With r2SCAN, we obtain for ErMn2B6 (Immm) (wavelength: 633, thickness: 10) a yellowness b* of 4, a chroma C* of 4, a share of sunlight that a flat surface absorbs of 45 %, a transmittance of daylight through a film 10 nm thick of 25 %, a width of the hyperbolic range of photon energy of 0.00 eV and a contrast of the reflectance between polarisations at 633 nm of 9 points.

With r2SCAN, we obtain for tetragonal Mg23 N3 Sb3 (P4mm) (wavelength: 800, thickness: 10) a yellowness b* of 18, a chroma C* of 18, a share of sunlight that a flat surface absorbs of 27 %, a transmittance of daylight through a film 10 nm thick of 46 %, a width of the hyperbolic range of photon energy of 0.08 eV and a contrast of the reflectance between polarisations at 800 nm of 7 points.